Simulation summary

| Compound | Space group | Functional | Remark | Result |
|---|---|---|---|---|
| MoWZr2 | P4mm | BEEF-vdW | - | cell volume 76.83 Å³; number of formula units Z 1 |
| AuCuMn3 | I4mm | r2SCAN | - | cell volume (10 atoms) 146.8 Å³ |
| Zr4PbSnBa2O12 | Amm2 | r2SCAN | - | cell volume (Z = 2) 588.7 Å³; volume per atom 14.72 Å³ |
| Ca8VMo7O32 | P-4 | r2SCAN+U | - | cell volume 620.2 Å³; number of atoms in the cell 48 |
| CrGe2Se2S | Immm | LDA | - | cell volume 227.5 Å³; number of formula units Z 2; volume per atom 18.95 Å³ |
| In3Mn2 | P4/m | HISS | not the ground state | cell volume 215.2 Å³; number of formula units Z 2 |
| Al2CuLi5 | Pbam | r2SCAN | - | cell volume (Z = 2) 249.0 Å³ |
| Bi2SnZr6 | P-62m | AM05 | - | cell volume 207.3 Å³; number of atoms in the cell 9 |